First-principles data

## tetragonal cadmium gallate (CdGa₂O₄) [P-42m]
r2SCAN results
lowest optical phonon frequency at Γ (imaginary shown as negative): 86.85 cm-1
orientation-averaged phonon thermal conductivity at 300 K: 13.11 W/m-K
in-plane (⊥ c) lattice thermal conductivity at 300 K: 15.74 W/m-K
κL,c(300 K): 7.840 W/m-K
Tr(κL)/3 at 300 K with zero isotopic mass variance: 13.37 W/m-K